Calculated properties

compound; method; remark; thermal conductivity (electronic + lattice) at 300 K [W m⁻¹ K⁻¹]; κel(300 K) [W m⁻¹ K⁻¹]; vibrational contribution to the thermal conductivity at 300 K [W m⁻¹ K⁻¹]
amorphous Ni₄₅Hf₃₁P₂₄; r2SCAN; "a learned potential made the glass; this method failed its lab check"; 3.37; 2.94; 0.43